First-principles data

N12 gives Zn$_{4}$Se$_{2}$STe [Cm] a hole mass (harmonic mean over directions) of 0.300 m_e and an energy of mixing from Zn4S3Te and Zn4Se3Te in the Cm structure of 6.222 meV/atom.

DFT (r2SCAN) gives RbMgAuTe2 [I-4m2] (remark: doubtful) a hole mass (harmonic mean over directions) of 0.778 m_e.

revTPSS gives CuGa$_{2}$PS$_{2}$ [I$\bar{4}$m2] (+4.5% strain applied along the [001] axis) a hole mass (harmonic mean over directions) of 0.327 m_e.

vdW-DF-cx predicts that lithium tetraiodoaluminate (LiAlI$_{4}$) [I$\bar{4}$] (remark: doubtful) has a hole mass (harmonic mean over directions) of 1.323 m_e.

MS1 predicts that Sr$_{2}$ScO$_{3}$Cl [P4/nmm] has a hole mass (harmonic mean over directions) of 1.681 m_e.

LDA+SOC predicts that LiRhSe$_{2}$ [P$\bar{3}$m1] has a hole mass (harmonic mean over directions) of 0.814 m_e.

PBEsol+D3(BJ) gives Mg$_{2}$CdZnS$_{4}$ [R3m] a hole mass (harmonic mean over directions) of 1.138 m_e.

DFT (r2SCAN) gives Y$_{2}$BiSbO$_{8}$ [Cmmm] a hole mass (harmonic mean over directions) of 2.045 m_e, a shear modulus (Hill average) of 72.53 GPa, a Young's modulus (Hill average) of 189.2 GPa, a Poisson's ratio (Hill average) of 0.304, a longitudinal speed of sound in a polycrystal of 6.364 km/s and a transverse speed of sound in a polycrystal of 3.378 km/s.